First-principles data

* SiB₄As₃ (P4̄3m): r2SCAN+rVV10 conventional cell volume 107.1 Å³, number of atoms in the cell 8, volume per atom 13.39 Å³
* Ge₂SeTe (Pmm2): WC conventional cell volume 96.84 Å³, number of formula units Z 1, volume per atom 24.21 Å³